Simulation summary

Compound	Space group	Functional	Remark	Result
orthorhombic In2Cu2NiCo3	Fmmm	r2SCAN+rVV10	doubtful: it relaxed to a cell whose proportions differ from the given one's by over 8%	cell volume V 423.1 Å³; number of formula units Z 4; volume per atom 13.22 Å³
monoclinic Ta4CN	C2/m	r2SCAN	-	cell volume 162.8 Å³; number of formula units Z 2; volume per atom 13.57 Å³